r²SCAN gives Cs3PaO4 [Pmm2] a unit-cell volume (Z = 1) of 194.7 Å³ and a volume per atom of 24.34 Å³.

PBEsol predicts that BaMgAsBr [P4/nmm] has a volume of the unit cell of 226.4 Å³ and a number of atoms in the cell of 8.

mBEEF predicts that LaFe2Zn2C [P4/mmm] has a unit cell volume (Z = 1) of 91.12 Å³.

PET-OMat-S (machine-learned potential) gives B2NAs [R3m] a unit cell volume (hexagonal axes) of 119.2 Å³ and a number of formula units Z of 3.

PBE+U predicts that SrVSiO5 [C2/c] has a unit-cell volume (Z = 4) of 396.5 Å³.

HSE06 gives TaNi2Ga [Fm-3m] a volume of the conventional unit cell of 208.0 Å³, a number of atoms in the cell of 16 and a volume per atom of 13.00 Å³.

WC predicts that LaPd2B2C [I4/mmm] has a unit-cell volume (Z = 2) of 158.3 Å³ and a volume per atom of 13.19 Å³.

HSE06 gives Ta2Mo2CN [P-3m1] a cell volume (6 atoms) of 77.48 Å³ and a volume per atom of 12.91 Å³.

vdW-DF2 gives In2Ga2PSb3 [P3m1] a volume of the unit cell of 271.6 Å³ and a number of formula units Z of 1.

r²SCAN gives CsFePO4 [Pnma] a unit-cell volume of 486.9 Å³ and a number of formula units Z of 4.

r2SCAN+rVV10 gives LiInGeAs [R-3m] a cell volume V (hexagonal axes, 24 atoms) of 539.5 Å³.

r2SCAN+rVV10 predicts that MnBeSi [P4/nmm] has a unit cell volume (Z = 2) of 66.54 Å³.